Simulation summary

Compound & Space group & Case & Method & Result \\
\hline
Sr2CuTiO5 & P4mm & double counting: following, kelvin: 600 & PBEsol+DMFT at 600 K, paramagnetic & E_g (DMFT, paramagnetic) 0.0 eV; DMFT mass renormalization 2.0; coefficient of the T-linear electronic heat capacity per formula unit in DMFT 3.8 mJ/(mol K²); largest persistent on-site moment along one axis in the paramagnetic DMFT solution 0.2 Bohr magnetons; largest unscreened (instantaneous) local moment along one axis within DMFT 0.79 Bohr magnetons \\
TiCrAs & #129 & double counting: fixed, kelvin: 600 & PBEsol+DMFT at 600 K with a fixed double counting, paramagnetic & E_g (DMFT, paramagnetic) 0.0 eV; DMFT mass renormalization 2.2; coefficient of the T-linear electronic heat capacity per formula unit in DMFT 30.3 mJ/(mol K²); largest persistent on-site moment along one axis in the paramagnetic DMFT solution 1.3 Bohr magnetons; largest unscreened (instantaneous) local moment along one axis within DMFT 2.41 Bohr magnetons \\
VSeI & #11 & double counting: following, kelvin: 600 & PBEsol+DMFT at 600 K, paramagnetic & E_g (DMFT, paramagnetic) 0.0 eV; DMFT mass renormalization 4.4; coefficient of the T-linear electronic heat capacity per formula unit in DMFT 49.2 mJ/(mol K²); largest persistent on-site moment along one axis in the paramagnetic DMFT solution 2.0 Bohr magnetons; largest unscreened (instantaneous) local moment along one axis within DMFT 2.47 Bohr magnetons \\
MnF3 & I4/mcm & double counting: following, kelvin: 600 & PBEsol+DMFT at 600 K, paramagnetic & E_g (DMFT, paramagnetic) 1.0 eV; largest persistent on-site moment along one axis in the paramagnetic DMFT solution 3.9 Bohr magnetons; largest unscreened (instantaneous) local moment along one axis within DMFT 3.95 Bohr magnetons \\